Computed values

formula; space group; functional; remark; result
MoFeB2; Pnma, orthorhombic; SevenNet-l3i5 (machine-learned potential); -; bulk modulus 181 GPa
BaSr2Ir; Cmcm, orthorhombic; r2SCAN+rVV10; -; "Im ε_inter at ħω = 3 eV 8.5; Im ε_inter at ħω = 5 eV 3.1"
MgPtNpO6; P-31c, trigonal; DFT-r2SCAN; -; "number of electrons in occupied 5d states per Pt atom 7.5; occupied Pt 5d band center relative to the valence band maximum -3.96 eV; number of electrons in occupied 6d states per Np atom 1.6; occupied Np 6d band center relative to the valence band maximum -4.27 eV; number of electrons in occupied 5f states per Np atom 3.6; occupied Np 5f band center relative to the valence band maximum -1.50 eV"
MgRuSi2; Cmcm, orthorhombic; DFT-r2SCAN; -; "Re(ε) at 633 nm 13; dielectric loss factor ε″ at 633 nm wavelength 14"
RbTlZn2Cl8; P-1; r2SCAN+rVV10; -; "energy above the hull (EAH) 47 meV/atom; atomisation energy per atom 2.81 eV/atom; volumetric mass density 3.61 g/cm3; spin-orbit-corrected formation energy per atom -1.380 eV/atom"
SrCaCoN2; C2/m, monoclinic; DFT-r2SCAN; -; volume per atom 17.1 A^3/atom
ordered Mg0.25Zn0.75S0.25Te0.25Se0.5; Pmm2, orthorhombic; DFT-HSE06; doubtful: it includes the strain energy of another functional's geometry; excess enthalpy over a mechanical mixture of Pmm2 MgZn3SSe3 and Pmm2 MgZn3STe3 13.49 meV/atom
La12Co6Pd; Im-3, cubic; r2SCAN + SOC; -; MAE per unit volume 0.074 MJ/m³
LiMgPtAs; F-43m, cubic; DFT-PBEsol; -; "D(E) averaged from about 0.2 eV below to about 0.2 eV above EF 0.146 states/eV per atom; VRH shear modulus G 27.80 GPa; polycrystalline Young's modulus (Hill) 76.27 GPa; single-crystal elastic constant C11 111.6 GPa; single-crystal elastic constant C12 92.79 GPa; single-crystal elastic constant C44 55.23 GPa"
ScCrS3; P6322, hexagonal; DFT-r2SCAN; -; volume per atom 19.2 A^3/atom
Sr2Pd6Sb; C2/m; r2SCAN+rVV10; -; bulk modulus 103 GPa
C5H4O4; Cmcm, orthorhombic; r2SCAN+rVV10; -; "energy above the hull (EAH) 450 meV/atom; atomisation energy per atom 4.92 eV/atom; volumetric mass density 1.67 g/cm3"
UNI; P4/nmm, tetragonal; DFT (LDA); -; largest local spin magnetic moment μ_spin 1.785 μB
CsLaSeTe; R3m, rhombohedral; DFT-PBEsol; -; "lowest ω_opt(Γ) (< 0 if imaginary) 52.03 1/cm; direction-averaged lattice contribution to the thermal conductivity at 300 K 1.518 W m⁻¹ K⁻¹; in-plane (⊥ c) lattice thermal conductivity at 300 K 1.711 W m⁻¹ K⁻¹; phonon thermal conductivity along the c-axis at 300 K 1.133 W m⁻¹ K⁻¹; mean phonon thermal conductivity κph at 300 K, excluding phonon-isotope scattering 1.524 W m⁻¹ K⁻¹"
PbSnBrCl3; Cmcm, orthorhombic; r2SCAN+rVV10; -; "mh* (∥ c) 0.26 m₀; effective mass of holes in the a direction 4.5 m₀"
Ti5VIr2; P-4m2; DFT-r2SCAN; -; "density of states at the Fermi level with spin-orbit coupling 0.82 per eV per atom; E_coh with spin-orbit coupling 5.69 eV/atom"